Simulation summary

compound & symmetry & case & theory & remark & result \\
\hline
HoTe3 & P-3m1 & - & r²SCAN+D4 & - & E$_{form}$ -0.9 eV/atom \\
alpha-magnesium silver antimonide & - & substitutional Li on the Mg site (Li$_{\mathrm{Mg}}$) & r²SCAN with HSE06 band edges & - & ε(1-/0) − E$_{v}$ 0.00 eV; E$_{c}$ − ε(1-/0) 0.29 eV \\
C$_{5}$H$_{7}$N$_{5}$O$_{2}$S & P2$_{1}$/c, monoclinic & - & r²SCAN+rVV10 & - & electron density-of-states effective mass 25 m_e; CB effective density of states at room temperature 3.1e+21 cm^-3; CB1–CB2 separation 0.00 eV; valence-band hole effective mass 32 m_e; valence band DOS mass 14 m_e; 300 K effective density of valence-band states N$_{V}$ 1.3e+21 cm^-3 \\
Co$_{3}$ZnIn$_{2}$ & P4/mmm, tetragonal & - & r2SCAN & - & per-atom electron population of the occupied Co(3d) states 8.0; occupied Co 3d band centre relative to E$_{F}$ -1.90 eV; per-atom electron population of the occupied Zn(3d) states 10; occupied Zn 3d band centre relative to E$_{F}$ -7.26 eV; per-atom electron population of the occupied In(5s) states 1.1; occupied In 5s band centre relative to E$_{F}$ -6.72 eV \\
Na2PtH6 & Fm-3m & Mg on Na's site, in equilibrium with the phases into which the crystal would decompose & r²SCAN with HSE06 band edges & - & energy of formation for net charge +1 with the electron chemical potential at the VBM -2.07 eV; energy of formation for net charge 0 with the electron chemical potential at the VBM 2.41 eV; energy of formation for net charge -1 with the electron chemical potential at the VBM 7.05 eV \\
Rb$_{2}$NaAsF$_{6}$ & Fm$\bar{3}$m, cubic & - & HSE06 & - & calculated band gap 6.0 eV \\
Cu$_{21}$Ag$_{19}$ & P1, triclinic & (001) surface & RPBE & - & CO adsorption energy using the revised PBE functional of Hammer, Hansen and Nørskov -0.49 eV; COOH adsorption energy using the revised PBE functional of Hammer, Hansen and Nørskov 0.04 eV; RPBE adsorption energy difference (CO minus COOH) -0.53 eV \\
FeAsP & Pmn2$_{1}$, orthorhombic & - & r2SCAN & - & Pugh's ductility index (B/G) 1.15; speed of sound (longitudinal) 7.45 km s⁻¹; transverse elastic wave velocity v$_{t}$ 4.73 km s⁻¹; average sound velocity 5.20 km s⁻¹; Debye temperature T$_{D}$ 646 K; theoretical minimum κ$_{L}$ 1.6 W m-1 K-1 \\
HfNbB$_{3}$ & Cmcm, orthorhombic & - & r2SCAN & - & perceptual lightness L* 77; CIELAB a* (+ red, − green) -1; CIE 1976 b* coordinate 3; CIELAB chroma C* 3 \\
tungsten diselenide & P6$_{3}$mc, hexagonal & - & r²SCAN and r²SCAN+rVV10 & signs depend on the cell's orientation & Pockels coefficient r$_{33}$ -0.62 pm/V; Pockels coefficient r$_{51}$ -0.07 pm/V; Pockels coefficient r$_{13}$ -0.03 pm/V \\
HgCrF$_{5}$ & C2/c, monoclinic & - & r²SCAN+U & - & average partial charge on mercury by Bader partitioning 1.42 e; average partial charge on chromium by Bader partitioning 2.09 e; average partial charge on fluorine by Bader partitioning -0.70 e \\
Ag$_{4}$ZnGa & Pnma, orthorhombic & - & r2SCAN & - & unsigned quadrupole coupling constant (QCC) of Ga 20.2 MHz; frequency of the uppermost Ga NQR line 10.4 MHz \\
Ti$_{12}$In$_{5}$C$_{8}$ & P$\bar{6}$m2, hexagonal & (0001) surface & RPBE & on (0001), next to In & E$_{a}$(H$_{2}$O(g) dissociative adsorption, RPBE) 1.36 eV; RPBE transition-state energy for H$_{2}$O dissociation 1.36 eV; dissociative chemisorption energy of H$_{2}$O with fragments on neighbouring sites at the RPBE level 0.74 eV \\
Tm10S19 & P42/n & - & r2SCAN & - & per-atom electron population of the occupied Tm(5d) states 1.9; per-atom electron population of the occupied S(3p) states 4.6; DOS-weighted average of E − E$_{VBM}$ over occupied S 3p states -3.22 eV \\
zirconium disilicide & Pnma, orthorhombic & neutral Si-site vacancy (V$_{\mathrm{Si}}$), 4c position, (x, y, z) = (0.17, 0.25, 0.82), silicon-rich environment & r2SCAN & - & unrelaxed defect formation energy 1.70 eV; change in total magnetic moment 0.0 μ_B \\
BiZnInOF$_{6}$ & P2$_{1}$/c, monoclinic & - & HSE06 & - & calculated minimum vertical gap between the valence and conduction bands 3.49 eV; calculated band gap with SOC 3.43 eV \\